First-principles data

r2SCAN with HSE06's shift gives amorphous Ga63Zn37 oxide (remark: a learned potential made the glass) a refractive index n at λ = 633 nm of 1.914.

r2SCAN with HSE06's shift predicts that amorphous In70Ga17Sn13 oxide (remark: a learned potential made the glass) has a refractive index n at λ = 633 nm of 2.087.

r2SCAN with HSE06's shift gives non-crystalline Si₀.₆₆₇C₀.₃₃₃:H (19 at.% H, mass density 2.405 g cm⁻³) (remark: a learned potential made the glass; this method failed a lab check: refractive index) a refractive index n at λ = 633 nm of 3.152.

r2SCAN with HSE06's shift predicts that non-crystalline indium zinc tin oxide (In₀.₆₈Zn₀.₂Sn₀.₁₂O₁.₄₆) (remark: a learned potential made the glass) has a refractive index n at λ = 633 nm of 2.145.

r2SCAN with HSE06's shift gives non-crystalline indium gallium tin oxide (In₀.₆₄Ga₀.₂₁Sn₀.₁₅O₁.₅₇₅) (remark: a learned potential made the glass) a refractive index n at λ = 633 nm of 2.077.

r2SCAN with HSE06's shift predicts that non-crystalline ZnSiSnOx (Zn:Si:Sn = 80:14:6) (remark: a learned potential made the glass) has a refractive index n at λ = 633 nm of 1.929.

r2SCAN with HSE06's shift predicts that non-crystalline SiBN (atomic ratio Si:B:N = 59:26:15, mass density 2.320 g cm⁻³) (remark: a learned potential made the glass; this method failed a lab check: refractive index) has a refractive index n at λ = 633 nm of 3.468.

r2SCAN with HSE06's shift gives amorphous Si62H38 at 1.868 g/cm³ (remark: a learned potential made the glass; this method failed a lab check: refractive index) a refractive index n at λ = 633 nm of 3.172.